First-principles data

1. face-centered cubic Pb(111) on top of orthorhombic InS(101): r2SCAN+rVV10 shortest nearest-neighbour distance across the interface 2.80 Å, interfacial dipole shift -0.819 eV
2. triclinic TeS (P1): r2SCAN and r2SCAN+rVV10 (remark: signs depend on the cell's orientation) electrooptic constant r11 -19.2 pm/V, electrooptic constant r22 9.82 pm/V, electrooptic constant r21 7.54 pm/V, electrooptic constant r62 7.12 pm/V, electrooptic constant r53 -4.04 pm/V, electrooptic constant r61 3.64 pm/V
3. monoclinic LaBiO4 (C2/c), La_{Bi} defect: r2SCAN with HSE06 band edges unpaired electron count at charge +2 0.00, unpaired electron count at charge +1 1, unpaired electron count at charge 0 0.00, unpaired electron count at charge -2 0.00
4. film of crystalline HfTaN2 on a-Al2O3: r²SCAN (remark: a learned potential made the glass) work function Φ of the detached electrode 4.398 eV, unrelaxed work of separation 1.095 J/m2
5. tetragonal LaGa2Bi (P4/mmm): r2SCAN+rVV10 first-neighbor distance r(Ga–Bi) 3.25 Å, first-neighbor distance r(La–Ga) 3.25 Å
6. rhombohedral MgScHfTiO6 (R3): r²SCAN volume 11.2 Å3/atom
7. rhombohedral Cu3Pd (R-3m): PET-OMat-S (machine-learned potential) E_form -0.02 eV atom⁻¹
8. tetragonal Y2Pd3PtGe4 (P-4m2): r²SCAN N(EF) 0.50 per eV per atom
9. triclinic C10H16N2O2 (P-1), at 1 GPa: HSE06+BSE binding energy of the lowest zero-momentum exciton 1.447 eV, optical gap (lowest bright exciton) 2.759 eV, n(589 nm) with excitonic effects 1.833
10. hexagonal ScRhIn (P-62m): r²SCAN first-neighbor distance r(Rh–In) 2.70 Å, first-neighbor distance r(Sc–Rh) 2.88 Å
11. tetragonal SrCaRh2Ge2 (P4mm): r²SCAN electronic density of states near the Fermi level (within about 0.2 eV) 0.575 states/eV per atom, direction-averaged ωp 3.540 eV, bare in-plane plasma frequency ωp,ab 3.477 eV, intraband plasma energy for polarisation parallel to the c axis 3.663 eV, bulk resistivity × MFP, directional mean 16.87 10⁻¹⁶ Ω m², resistivity–mean free path product in the basal plane 17.04 10⁻¹⁶ Ω m²
12. cubic ZnS(110) on top of tetragonal ZnP2(001): r2SCAN+rVV10 W_sep 0.423 J/m2, shortest nearest-neighbour distance across the interface 2.37 Å, interfacial dipole shift 0.447 eV
13. tetragonal Ni2Sc3B2N3 (I4/mmm): r²SCAN Ni-3d N(EF) per eV per Ni atom 0.56, Sc-3d N(EF) per eV per Sc atom 0.33, B-2p N(EF) per eV per B atom 0.21, N-2p N(EF) per eV per N atom 0.066
14. YGa3As2N2 (Pmm2): r²SCAN theoretical energy band gap 0.00 eV
15. triclinic NH4FeCl3 (P1): r2SCAN+U+rVV10 n-type DOS effective mass 19 m_0, effective density of states in the conduction band at 300 K 2.1e+21 per cm³, energy separation to the next conduction band of the same spin 0.06 eV, effective mass of holes 7.7 m_0, hole density-of-states effective mass 8.1 m_0, 300 K effective density of valence-band states NV 5.8e+20 per cm³
16. rhombohedral Sc3AlO6 (R-3): r²SCAN elongation of the equilibrium morphology 1, ECS flatness 1.01, E_form (5 nm NP) -3.584 eV atom⁻¹